Simulation summary

Formula	Space group	Case	Method	Remark	Result
Al3 Co1 Zr2	P63/mmc	-	r²SCAN	-	mean imaginary part of the interband dielectric function from 800 to 2500 nm 40
amorphous 59.2HfO2-23.9Al2O3-16.9Ta2O5 (mol%)	-	-	r²SCAN+rVV10	a learned potential made the glass	dens. 7.344 g/cm^3; elastic modulus (E) 135.367 GPa; mean coordination of the cations 5.646; average distance between bonded atoms 1.990 Å; energy of formation ΔEf -3.379 eV/atom
Ba/HfO2 stack	-	-	r²SCAN	a learned potential made the glass; this method failed a lab check: effective work function on HfO₂	gate electrode EWF 3.30 eV
BaMnFeF7	C2/c	-	r²SCAN+U	-	site-projected magnetic moment of Fe -4.05 μ_B
Ba2 Cu1 F7	C2/c	-	r²SCAN	-	frequency of the strongest IR mode 176 cm^-1; intensity of the strongest infrared line 328 km/mol; total intensity of the IR-active modes 1947 km/mol; maximum polar-mode LO frequency ωLO 678 cm^-1
Al1 Cs1 Hg2 S4	I222	-	r²SCAN+rVV10	-	magnitude of the Al quadrupole coupling constant 0.816 MHz; highest ν_NQR(Al) 0.229 MHz; EFG Vzz (S) 14.0 ×10²¹ V/m²; quadrupole asymmetry parameter for sulfur 0.74; magnitude of the S quadrupole coupling constant 23.6 MHz; highest ν_NQR(S) 12.8 MHz
CuNiSbS3	P212121	Eu on Sb's site, in the growth that favours it most	r²SCAN with HSE06 band edges	-	formation energy (charge 0, Fermi level at VBM) 1.00 eV; formation energy (charge -1, Fermi level at VBM) 1.82 eV
Li1 S3 Sm1 Sr1	C2/m	-	r²SCAN	-	effective mass of electrons along the crystallographic b axis 0.30 m₀; electron m* (∥ c) 0.40 m₀; electron effective mass m* parallel to the reciprocal axis a* 1.0 m₀